DFT results

According to HSE06+SOC, Cd3O2S (Cc) has a undoped Seebeck coefficient with scattering by density of states (600 K) of -940 μV/K and a undoped Seebeck coefficient with scattering by density of states (900 K) of -610 μV/K.